Computed values

Q: What does r2SCAN give for Ir6V7 [R-3m, rhombohedral]?
A: The volume is 14.5 Å³ per atom.

Q: What does r²SCAN+rVV10 give for BiY6Sb2Se3 [C2/m, monoclinic]?
A: The volume is 26.8 Å³ per atom.

Q: What does GFN1-xTB (tight binding) give for InAlGa4N6 [Cmmm, orthorhombic] (uniaxial strain ∥ [001]: +1.6%)?
A: The volume is 11.5 Å³ per atom.

Task: estimate the r2SCAN result for defect chalcopyrite Al2CdTe4.
Answer: volume 33.0 Å³ per atom